| formula | space group | theory | remark | result |
|---|---|---|---|---|
| HgTeSeS | C2/m | LDA | doubtful: it relaxed to a cell whose proportions differ from the given one's by over 8% | unit cell volume 392.1 Å³; number of formula units Z 4 |
| BiSbSe2Te | R3m | PET-OMAD-S+D3(BJ) (machine-learned potential) | - | unit cell volume (hexagonal axes) 408.2 Å³; number of formula units Z 3 |
| Zn3(AsO4)2 | P21/c | r²SCAN | - | unit cell volume 344.0 Å³; number of formula units Z 2 |
| PtPdSi2 | P21 | PET-OMat-S (machine-learned potential) | - | unit cell volume 121.7 Å³; number of atoms in the cell 8 |
| Pd3Hg | Pm-3m | MACE-MPA-0 (machine-learned potential) | - | unit cell volume (Z = 1) 67.04 Å³ |
| CrF2 | P21/c | optB88-vdW | - | unit cell volume 79.32 Å³; number of atoms in the cell 6 |
| K4Pb2Bi3Sb | Cm | PBEsol | - | unit cell volume (Z = 2) 839.1 Å³; volume per atom 41.95 Å³ |
| Cd2TeS | I-42d | r2SCAN+rVV10 | - | unit cell volume 470.9 Å³; number of formula units Z 4 |
| fcc Pt | - | LDA | - | unit cell volume 59.38 Å³; number of atoms in the cell 4 |
| LiScI4 | P2/m | rVV10 | - | unit cell volume 206.1 Å³; number of atoms in the cell 6 |
| ScPt3Al2 | P63/mmc | PET-MAD-S 1.6 (machine-learned potential) | - | unit cell volume (Z = 2) 192.0 Å³ |
| CaTeF6 | C2/m | HSE06 | - | unit cell volume 324.0 Å³; number of atoms in the cell 16; volume per atom 20.25 Å³ |
| RuIrO5 | C2221 | r2SCAN+rVV10 | - | unit cell volume 292.3 Å³; number of atoms in the cell 28 |
| Na2AgP | Cmcm | r²SCAN | - | unit cell volume 343.6 Å³; number of formula units Z 4 |
| marcasite-type CuSe2 | - | r²SCAN | - | unit cell volume (Z = 2) 117.4 Å³; volume per atom 19.56 Å³ |
| Na2PtZn | P4/mmm | SevenNet-l3i5 (machine-learned potential) | - | unit cell volume (Z = 1) 79.69 Å³ |
| V6NiIr | Pm-3 | r²SCAN | - | unit cell volume (Z = 1) 103.8 Å³ |
| α-GeTe | R3m | PBEsol | - | unit cell volume (hexagonal axes) 157.4 Å³; number of formula units Z 3; volume per atom 26.23 Å³ |
| MgVBe2 | Pmm2 | r²SCAN | - | unit cell volume 219.0 Å³; number of formula units Z 4 |
| AuCu3Sn4 | P2/m | PBEsol | - | unit cell volume (8 atoms) 155.1 Å³ |
| Zn2HgTe3 | I-4m2 | Stillinger-Weber (force field) | - | unit cell volume (12 atoms) 360.8 Å³; volume per atom 30.06 Å³ |
| Pt5Pd | P4/mmm | PBEsol | - | unit cell volume 89.60 Å³; number of atoms in the cell 6 |
| RbGaBr2Cl | P-1 | r²SCAN | - | unit cell volume (10 atoms) 354.1 Å³ |
| PbBiInTe4 | I-4m2 | MACE-MPA-0 (machine-learned potential) | - | unit cell volume 506.8 Å³; number of atoms in the cell 14 |
| CuSbTe2 | P63mc | r²SCAN | - | unit cell volume (8 atoms) 227.9 Å³ |
| Ca2LaH2F5 | Imm2 | r²SCAN | - | unit cell volume 254.8 Å³; number of formula units Z 2 |
| Au2AgSn | P4/mmm | PET-OMat-S (machine-learned potential) | - | unit cell volume 79.33 Å³; number of formula units Z 1 |
| PdPtNi2 | Cmmm | MACE-MPA-0 (machine-learned potential) | - | unit cell volume (8 atoms) 106.3 Å³ |
| Cr3Si | Pm-3n | MACE-MPA-0 (machine-learned potential) | - | unit cell volume (Z = 2) 91.13 Å³; volume per atom 11.39 Å³ |
| Pt2AgCu2 | I4mm | r²SCAN | - | unit cell volume 141.5 Å³; number of atoms in the cell 10 |
| Mn3NiAl4 | C2/m | PBEsol | - | unit cell volume 391.0 Å³; number of atoms in the cell 32 |
| Na2TiTeO6 | R3 | MACE-MPA-0 (machine-learned potential) | - | unit cell volume (hexagonal axes) 387.1 Å³; number of formula units Z 3 |